First-principles data

Ag3V4S8 in Cm, #8
functional: r2SCAN shifted to the HSE06 gap
theoretical absorption edge offset above Eg: 0.06 eV
direct absorption onset at α = 10 μm⁻¹: 1.54 eV
optical absorption coefficient for vertical transitions at a wavelength of 589 nm: 28 per μm
theoretical maximum power conversion efficiency of a 0.5 μm thick solar cell from direct absorption: 31.5 %

Tl2RuBr2F4 in P-1, #2
functional: r2SCAN shifted to the HSE06 gap
theoretical absorption edge offset above Eg: 0.05 eV
direct absorption onset at α = 10 μm⁻¹: 1.77 eV
optical absorption coefficient for vertical transitions at a wavelength of 589 nm: 0.034 per μm
theoretical maximum power conversion efficiency of a 0.5 μm thick solar cell from direct absorption: 21.0 %

KNa3TcO5 in C2/m, #12
functional: r2SCAN shifted to the HSE06 gap
theoretical absorption edge offset above Eg: 0.06 eV
direct absorption onset at α = 10 μm⁻¹: 2.89 eV
optical absorption coefficient for vertical transitions at a wavelength of 589 nm: 0.26 per μm
theoretical maximum power conversion efficiency of a 0.5 μm thick solar cell from direct absorption: 11.0 %

Sr2BiGaO6 in P21/c, #14
functional: r2SCAN shifted to the HSE06 gap
theoretical absorption edge offset above Eg: 0.45 eV
direct absorption onset at α = 10 μm⁻¹: 2.63 eV
optical absorption coefficient for vertical transitions at a wavelength of 589 nm: 0.0091 per μm
theoretical maximum power conversion efficiency of a 0.5 μm thick solar cell from direct absorption: 11.4 %

Tl3PaS4 in Cmmm, #65
functional: r2SCAN+rVV10 shifted to the HSE06 gap
theoretical absorption edge offset above Eg: 0.95 eV
direct absorption onset at α = 10 μm⁻¹: 2.77 eV
optical absorption coefficient for vertical transitions at a wavelength of 589 nm: 2.1 per μm
theoretical maximum power conversion efficiency of a 0.5 μm thick solar cell from direct absorption: 11.9 %

HgZnTe2 in I-42d, #122
functional: r2SCAN shifted to the HSE06 gap+SOC
theoretical absorption edge offset above Eg: 0.00 eV
direct absorption onset at α = 10 μm⁻¹: 2.20 eV
optical absorption coefficient for vertical transitions at a wavelength of 589 nm: 5.4 per μm
theoretical maximum power conversion efficiency of a 0.5 μm thick solar cell from direct absorption: 22.4 %

CaYCr2O8 in F222
functional: r2SCAN+U shifted to the HSE06 gap
theoretical absorption edge offset above Eg: 0.32 eV
direct absorption onset at α = 10 μm⁻¹: 1.87 eV
optical absorption coefficient for vertical transitions at a wavelength of 589 nm: 31 per μm
theoretical maximum power conversion efficiency of a 0.5 μm thick solar cell from direct absorption: 15.5 %

PbHS in P21/c, #14
functional: r2SCAN+rVV10 shifted to the HSE06 gap
theoretical absorption edge offset above Eg: 0.03 eV
direct absorption onset at α = 10 μm⁻¹: 2.81 eV
optical absorption coefficient for vertical transitions at a wavelength of 589 nm: 0.00 per μm
theoretical maximum power conversion efficiency of a 0.5 μm thick solar cell from direct absorption: 13.8 %

Ac2AuIrO8 in P-1, #2
functional: r2SCAN shifted to the HSE06 gap
theoretical absorption edge offset above Eg: 0.09 eV
direct absorption onset at α = 10 μm⁻¹: 1.18 eV
optical absorption coefficient for vertical transitions at a wavelength of 589 nm: 25 per μm
theoretical maximum power conversion efficiency of a 0.5 μm thick solar cell from direct absorption: 29.8 %

Ca2MnPuO6 in R-3, #148
functional: r2SCAN+U shifted to the HSE06 gap
theoretical absorption edge offset above Eg: 0.00 eV
direct absorption onset at α = 10 μm⁻¹: 2.40 eV
optical absorption coefficient for vertical transitions at a wavelength of 589 nm: 0.00 per μm
theoretical maximum power conversion efficiency of a 0.5 μm thick solar cell from direct absorption: 15.0 %

Tl2S5 in P212121, #19
functional: r2SCAN+rVV10 shifted to the HSE06 gap
theoretical absorption edge offset above Eg: 0.16 eV
direct absorption onset at α = 10 μm⁻¹: 2.68 eV
optical absorption coefficient for vertical transitions at a wavelength of 589 nm: 0.00 per μm
theoretical maximum power conversion efficiency of a 0.5 μm thick solar cell from direct absorption: 10.6 %

orthorhombic BaSi2
functional: r2SCAN shifted to the HSE06 gap
theoretical absorption edge offset above Eg: 0.15 eV
direct absorption onset at α = 10 μm⁻¹: 1.78 eV
optical absorption coefficient for vertical transitions at a wavelength of 589 nm: 19 per μm
theoretical maximum power conversion efficiency of a 0.5 μm thick solar cell from direct absorption: 28.3 %